DFT results

Task: estimate the r2SCAN result for rhombohedral Pt4Ga3Al (space group R3, #146).
Answer: unscreened plasma energy of free electrons 3.18 eV, lowest plasmon 18.18 eV, sunlight absorbed by an opaque piece 46 %, daylight through a 10 nm film 21 %, width of hyperbolic range 0.00 eV and mean interband ε2 from 800 to 2500 nm 26